Computed values

1. La7NiRh4 (Cm, No. 8): r2SCAN meta-GGA K_0 56 GPa
2. K2NiF4-type Sr2RuO4: SCAN total magnetic moment per atom 0.29 μB per atom
3. TiSnTe4 (P2221, No. 17): DFT (PBEsol) (remark: without LO-TO splitting) ω_max(Γ) 280 cm-1
4. ordered InAs0.6Sb0.4 (C2/m, No. 12), (100) surface, 9.3 Å slab: DFT (PBEsol) WF 4.53 eV